DFT results

Calculations on AgNbO$_3$/CaSnO$_3$, coherently strained to (001)-oriented LSAT with a dielectric-dependent hybrid+SOC yield a band offset VBM(AgNbO$_3$) − VBM(CaSnO$_3$) of 1.76 eV, a theoretical band gap of AgNbO$_3$ of 2.04 eV and a theoretical band gap of CaSnO$_3$ of 5.33 eV. With a dielectric-dependent hybrid+SOC, we obtain for Pb$_{0.5}$Sr$_{0.5}$HfO$_3$/KNb$_{0.25}$Ta$_{0.75}$O$_3$, coherently strained to (001)-oriented NdScO$_3$ a band offset VBM(Sr$_{0.5}$Pb$_{0.5}$HfO$_3$) − VBM(KTa$_{0.75}$Nb$_{0.25}$O$_3$) of 0.960 eV, a theoretical band gap of Pb0.5Sr0.5HfO3 of 4.10 eV and a theoretical band gap of KNb0.25Ta0.75O3 of 3.40 eV. Calculations on AlN/GaN, coherently strained to (0001)-oriented GaN with HSE06+SOC (remark: this method failed a lab check: barrier for holes) yield a band offset VBM(AlN) − VBM(GaN) of -0.487 eV. Experiment gives the interface of AlN with GaN a valence band offset of 0.6 eV (GaN's edge is the higher, film, GaN/AlN growth order, on SiC or Al2O3, in situ XPS). With a dielectric-dependent hybrid+SOC, we obtain for β-Ga2O3/β-In0.5Al0.5GaO3, coherently strained to (010)-oriented β-In0.5Al0.5GaO3 (remark: this method failed a lab check: barrier for holes) a band offset VBM(β-Ga2O3) − VBM(β-In0.5Al0.5GaO3) of -0.131 eV. With HSE06+SOC, we obtain for InSb$_{0.3125}$P$_{0.6875}$/CdSe, coherently strained to (110)-oriented GaSb a band offset VBM(InP$_{0.6875}$Sb$_{0.3125}$) − VBM(CdSe) of 0.960 eV and a theoretical band gap of CdSe of 1.389 eV. With a dielectric-dependent hybrid+SOC, we obtain for SrTi0.25Hf0.75O3/SrGe0.5Sn0.5O3, coherently strained to (001)-oriented SrTi0.25Hf0.75O3 a band offset VBM(SrHf$_{0.75}$Ti$_{0.25}$O$_3$) − VBM(SrSn$_{0.5}$Ge$_{0.5}$O$_3$) of -0.023 eV, a theoretical band gap of SrTi0.25Hf0.75O3 of 4.862 eV and a theoretical band gap of SrGe0.5Sn0.5O3 of 3.211 eV. Calculations on Ba0.5Ca0.5Hf0.75Sn0.25O3/Ba0.5Pb0.5ZrO3 on SrHfO3(001) with a dielectric-dependent hybrid+SOC yield a band offset VBM(Ba$_{0.5}$Ca$_{0.5}$Hf$_{0.75}$Sn$_{0.25}$O$_3$) − VBM(Ba$_{0.5}$Pb$_{0.5}$ZrO$_3$) of -1.176 eV, a theoretical band gap of Ba$_{0.5}$Ca$_{0.5}$Hf$_{0.75}$Sn$_{0.25}$O$_3$ of 6.453 eV and a theoretical band gap of Ba$_{0.5}$Pb$_{0.5}$ZrO$_3$ of 4.185 eV. With HSE06+SOC, we obtain for Al$_{0.5625}$In$_{0.4375}$P/AlP$_{0.3125}$As$_{0.6875}$, coherently strained to (001)-oriented GaAs a band offset VBM(In$_{0.4375}$Al$_{0.5625}$P) − VBM(AlAs$_{0.6875}$P$_{0.3125}$) of -0.157 eV, a theoretical band gap of Al0.5625In0.4375P of 2.177 eV and a theoretical band gap of AlP0.3125As0.6875 of 1.930 eV. Calculations on Al$_{0.0625}$Ga$_{0.9375}$P$_{0.625}$Sb$_{0.375}$/Ge, coherently strained to (110)-oriented GaAs with HSE06+SOC yield a band offset VBM(Al$_{0.0625}$Ga$_{0.9375}$P$_{0.625}$Sb$_{0.375}$) − VBM(Ge) of -0.354 eV, a theoretical band gap of Al$_{0.0625}$Ga$_{0.9375}$P$_{0.625}$Sb$_{0.375}$ of 1.327 eV and a theoretical band gap of Ge of 0.711 eV. Calculations on YScO$_3$/K$_{0.5}$Na$_{0.5}$Ta$_{0.25}$Nb$_{0.75}$O$_3$, coherently strained to (001)-oriented SrTiO$_3$ with a dielectric-dependent hybrid+SOC yield a band offset VBM(YScO$_3$) − VBM(K$_{0.5}$Na$_{0.5}$Ta$_{0.25}$Nb$_{0.75}$O$_3$) of -0.132 eV, a theoretical band gap of YScO$_3$ of 6.835 eV and a theoretical band gap of K$_{0.5}$Na$_{0.5}$Ta$_{0.25}$Nb$_{0.75}$O$_3$ of 3.276 eV. With a dielectric-dependent hybrid+SOC, we obtain for β-Al$_{1.25}$In$_{0.25}$Ga$_{0.5}$O$_3$/β-Al$_{1.5}$In$_{0.25}$Ga$_{0.25}$O$_3$, coherently strained to ($\bar{2}$01)-oriented β-Al$_{1.5}$Ga$_{0.5}$O$_3$ (remark: this method failed a lab check: barrier for holes) a band offset VBM(β-Al$_{1.25}$In$_{0.25}$Ga$_{0.5}$O$_3$) − VBM(β-Al$_{1.5}$In$_{0.25}$Ga$_{0.25}$O$_3$) of 0.0716 eV. With a dielectric-dependent hybrid+SOC, we obtain for β-Ga$_2$O$_3$/β-AlGaO$_3$, coherently strained to ($\bar{2}$01)-oriented β-Al$_{0.25}$Ga$_{1.75}$O$_3$ (remark: this method failed a lab check: barrier for holes) a band offset VBM(β-Ga$_2$O$_3$) − VBM(β-AlGaO$_3$) of 0.169 eV. Calculations on AgSb$_{0.5}$Nb$_{0.5}$O$_3$/SrSnO$_3$, coherently strained to (001)-oriented KTaO$_3$ with a dielectric-dependent hybrid+SOC yield a band offset VBM(AgNb$_{0.5}$Sb$_{0.5}$O$_3$) − VBM(SrSnO$_3$) of 1.221 eV, a theoretical band gap of AgSb0.5Nb0.5O3 of 2.952 eV and a theoretical band gap of SrSnO$_3$ of 4.530 eV. Calculations on CdTe$_{0.6875}$Se$_{0.3125}$/In$_{0.75}$Al$_{0.25}$As$_{0.375}$Sb$_{0.625}$, coherently strained to (110)-oriented CdSe$_{0.6875}$Te$_{0.3125}$ with HSE06+SOC yield a band offset VBM(CdSe$_{0.3125}$Te$_{0.6875}$) − VBM(In$_{0.75}$Al$_{0.25}$As$_{0.375}$Sb$_{0.625}$) of -0.538 eV, a theoretical band gap of CdTe0.6875Se0.3125 of 1.10 eV and a theoretical band gap of In$_{0.75}$Al$_{0.25}$As$_{0.375}$Sb$_{0.625}$ of 0.462 eV. Calculations on AlAs0.8125Sb0.1875/Al0.25Ga0.75As0.8125Sb0.1875 on AlAs0.8125Sb0.1875(001) with HSE06+SOC yield a band offset VBM(AlAs$_{0.8125}$Sb$_{0.1875}$) − VBM(Al$_{0.25}$Ga$_{0.75}$As$_{0.8125}$Sb$_{0.1875}$) of -0.373 eV, a theoretical band gap of AlAs$_{0.8125}$Sb$_{0.1875}$ of 1.649 eV and a theoretical band gap of Al$_{0.25}$Ga$_{0.75}$As$_{0.8125}$Sb$_{0.1875}$ of 1.267 eV. Calculations on Ag$_{0.5}$K$_{0.5}$NbO$_3$/K$_{0.5}$Ag$_{0.5}$Ta$_{0.5}$Nb$_{0.5}$O$_3$, coherently strained to (001)-oriented SrTiO$_3$ with a dielectric-dependent hybrid+SOC yield a band offset VBM(K$_{0.5}$Ag$_{0.5}$NbO$_3$) − VBM(K$_{0.5}$Ag$_{0.5}$Ta$_{0.5}$Nb$_{0.5}$O$_3$) of 0.098 eV, a theoretical band gap of Ag0.5K0.5NbO3 of 2.588 eV and a theoretical band gap of K$_{0.5}$Ag$_{0.5}$Ta$_{0.5}$Nb$_{0.5}$O$_3$ of 2.999 eV. Calculations on CaTi$_{0.75}$Hf$_{0.25}$O$_3$/CaSn$_{0.25}$Zr$_{0.75}$O$_3$, coherently strained to (001)-oriented SrTiO$_3$ with a dielectric-dependent hybrid+SOC yield a band offset VBM(CaHf$_{0.25}$Ti$_{0.75}$O$_3$) − VBM(CaZr$_{0.75}$Sn$_{0.25}$O$_3$) of 0.453 eV, a theoretical band gap of CaTi0.75Hf0.25O3 of 4.043 eV and a theoretical band gap of CaSn0.25Zr0.75O3 of 6.589 eV. Calculations on PbTiO$_3$/SrTi$_{0.5}$Hf$_{0.5}$O$_3$, coherently strained to (001)-oriented SrTiO$_3$ with a dielectric-dependent hybrid+SOC yield a band offset VBM(PbTiO$_3$) − VBM(SrHf$_{0.5}$Ti$_{0.5}$O$_3$) of 1.44 eV, a theoretical band gap of PbTiO$_3$ of 2.41 eV and a theoretical band gap of SrTi0.5Hf0.5O3 of 4.81 eV. Calculations on NaSbO$_3$/PbGe$_{0.25}$Ti$_{0.75}$O$_3$, coherently strained to (001)-oriented LSAT with a dielectric-dependent hybrid+SOC yield a band offset VBM(NaSbO$_3$) − VBM(PbTi$_{0.75}$Ge$_{0.25}$O$_3$) of -2.04 eV, a theoretical band gap of NaSbO$_3$ of 3.64 eV and a theoretical band gap of PbGe0.25Ti0.75O3 of 2.47 eV. With HSE06+SOC, we obtain for InAs0.0625P0.9375/Cd0.875Mg0.125S0.8125Te0.1875 on MgSe(110) a band offset VBM(InAs$_{0.0625}$P$_{0.9375}$) − VBM(Cd$_{0.875}$Mg$_{0.125}$S$_{0.8125}$Te$_{0.1875}$) of 0.581 eV, a theoretical band gap of InAs$_{0.0625}$P$_{0.9375}$ of 1.226 eV and a theoretical band gap of Cd$_{0.875}$Mg$_{0.125}$S$_{0.8125}$Te$_{0.1875}$ of 1.791 eV. With a dielectric-dependent hybrid+SOC, we obtain for BaTi$_{0.75}$Sn$_{0.25}$O$_3$/SrSnO$_3$, coherently strained to (001)-oriented SrSnO$_3$ a band offset VBM(BaSn$_{0.25}$Ti$_{0.75}$O$_3$) − VBM(SrSnO$_3$) of 0.609 eV, a theoretical band gap of BaTi0.75Sn0.25O3 of 3.458 eV and a theoretical band gap of SrSnO$_3$ of 4.281 eV. Calculations on AlP$_{0.125}$As$_{0.875}$/Cd$_{0.125}$Zn$_{0.875}$Se, coherently strained to (110)-oriented GaAs with HSE06+SOC yield a band offset VBM(AlAs$_{0.875}$P$_{0.125}$) − VBM(Zn$_{0.875}$Cd$_{0.125}$Se) of 0.390 eV, a theoretical band gap of AlP0.125As0.875 of 1.987 eV and a theoretical band gap of Cd0.125Zn0.875Se of 2.143 eV.